Calculated properties

## La₂YF₃Br₆ (space group #12)
optPBE-vdW results
volume of the conventional unit cell: 756.3 Å³
number of formula units Z: 2
volume per atom: 31.51 Å³